| formula | space group | case | functional | result |
|---|---|---|---|---|
| Ga4B3P7 | R3m | - | PBEsol | lowest optical phonon at the zone centre (negative if imaginary) 55.19 cm⁻¹; mean lattice thermal conductivity at 300 K 32.90 W/(m K); lattice thermal conductivity across the c axis at 300 K 35.73 W/(m K); lattice thermal conductivity along the c axis at 300 K 27.22 W/(m K); mean lattice thermal conductivity at 300 K with a single isotope of each element 34.95 W/(m K) |
| Sn2PbSi | P3m1 | at 3 GPa | r2SCAN | lowest optical phonon at the zone centre (negative if imaginary) 18.78 cm⁻¹ |